Simulation summary

When monoclinic MnCoB2 (No. 11) is calculated with r²SCAN, the unit cell volume (Z = 2) is 64.16 Å³.

We ran PBEsol on orthorhombic ordered LaP0.25Sb0.75 (No. 65) and found that its volume of the unit cell (16 atoms) is 508.4 Å³ and its volume per atom is 31.77 Å³.

We ran r²SCAN on trigonal Li5Pd4Zn2Ga7 (No. 164) and found that its unit cell volume is 253.4 Å³, its number of formula units Z is 1 and its volume per atom is 14.08 Å³.

When monoclinic Mg4Cd6SeS3Te6 (No. 5) is calculated with SevenNet-0 (machine-learned potential), the volume of the unit cell (40 atoms) is 1265 Å³.

When rock-salt TaC (Fm-3m) is calculated with PBEsol, the unit-cell volume is 87.74 Å³ and the number of atoms in the cell is 8.

We ran r²SCAN on orthorhombic barium hydroxybromide (No. 62) and found that its cell volume (Z = 4) is 351.4 Å³.

When orthorhombic Al2TaNbO8 (No. 44) is calculated with HSE06, the volume of the conventional unit cell is 246.3 Å³, the number of atoms in the cell is 24 and the volume per atom is 10.26 Å³.

We ran PBEsol on monoclinic ordered RbCl0.8I0.2 (No. 12) and found that its unit-cell volume is 750.7 Å³ and its number of atoms in the cell is 20.

We ran PBE+D3(BJ) on Sn7ZnO8 (Cm) and found that its cell volume V is 555.5 Å³, its number of atoms in the cell is 32 and its volume per atom is 17.36 Å³.

We ran PBEsol on monoclinic zirconium disilicide (No. 11) and found that its unit cell volume is 97.85 Å³ and its number of atoms in the cell is 6.

We ran r2SCAN+rVV10 on monoclinic BaC2O4·H2O (No. 12) and found that its unit cell volume (40 atoms) is 456.4 Å³ and its volume per atom is 11.41 Å³.

We ran r²SCAN on hexagonal TaCu2 (No. 191) and found that its volume of the conventional unit cell (Z = 1) is 40.52 Å³.

We ran r2SCAN+rVV10 on orthorhombic KCaAs (No. 62) and found that its cell volume V (12 atoms) is 358.8 Å³ and its volume per atom is 29.90 Å³.

When rhombohedral In5PSb4 (No. 160) is calculated with PET-OMat-S (machine-learned potential), the unit-cell volume (hexagonal axes) is 1034 Å³ and the number of formula units Z is 3.

When HfAu3 (Pmmn) is calculated with r²SCAN, the volume of the unit cell is 143.8 Å³ and the number of atoms in the cell is 8.

We ran r²SCAN on tetragonal CaRu2Al2B (No. 123) and found that its cell volume is 97.20 Å³ and its number of atoms in the cell is 6.